{"compound": "monoclinic Co1 O6 Pd1 Y2", "space_group": "P21/c", "method": "r²SCAN+U shifted to the HSE06 gap", "calculated onset above band gap [eV]": 0.23, "onset of direct absorption at 10 per μm [eV]": 2.69, "direct absorption at 589 nm [per μm]": 0.00, "efficiency of an ideal solar cell 0.5 μm thick by direct absorption [%]": 9.8}
{"compound": "rhombohedral H1 I1 Te1 Ti1", "space_group": "R3m", "method": "r²SCAN+rVV10", "mean electron mass [m_e]": 1.00}
{"compound": "triclinic Ca2 Cu1 O8 P2", "space_group": "P-1", "method": "r²SCAN+U", "quadrupole coupling size (Cu) [MHz]": 57.2, "highest NQR line (Cu) [MHz]": 28.7, "field gradient Vzz (P) [×10²¹ V/m²]": 0.96, "field gradient's asymmetry (P)": 0.33}
{"compound": "rhombohedral Ge1 Mg2 Ni3", "space_group": "R-3m", "method": "r2SCAN", "interband ε2 (0.5 eV)": 74, "interband ε2 (0.75 eV)": 58, "interband ε2 (1 eV)": 54, "interband ε2 (1.25 eV)": 36, "interband ε2 (1.5 eV)": 25, "interband ε2 (2 eV)": 14}
{"compound": "tetragonal Ge1 O4 V1", "space_group": "I41md", "method": "CHGNet 0.3.0 (machine-learned potential)", "elastic constant C44 [GPa]": 86.32, "Poisson's ratio (Hill average)": 0.319, "longitudinal speed of sound in a polycrystal [km/s]": 7.394, "transverse speed of sound in a polycrystal [km/s]": 3.814, "elastic Debye temperature [K]": 588.9}
{"compound": "hexagonal Ag1 Ge1 La3 S7", "space_group": "P63", "method": "r2SCAN", "rms displacement at 298 K (Ag, c) [Å]": 0.137, "rms displacement at 298 K (Ag, perpendicular to c) [Å]": 0.099, "rms displacement at 298 K (La, c) [Å]": 0.089, "rms displacement at 298 K (La, perpendicular to c) [Å]": 0.087, "rms displacement at 298 K (Ge, c) [Å]": 0.076, "rms displacement at 298 K (Ge, perpendicular to c) [Å]": 0.090}
{"compound": "rhombohedral Co1 Fe3 Si4", "space_group": "R3", "method": "LDA", "density of states within about 0.2 eV of the Fermi level [states/eV per atom]": 0.866, "spin polarisation near the Fermi level [%]": 13.32, "largest spin moment on one atom [μB]": 0.371}
{"compound": "a-Sn0.8Si0.12Al0.08O1.96", "method": "r²SCAN+rVV10", "remark": "a learned potential made the glass", "electronic dielectric constant": 3.99, "static dielectric constant": 13.9}